First-principles data

Hg2SnSiSb4 [I-4]
functional: SevenNet-0 (machine-learned potential)
unit cell volume: 546.0 Å³
number of formula units Z: 2
volume per atom: 34.13 Å³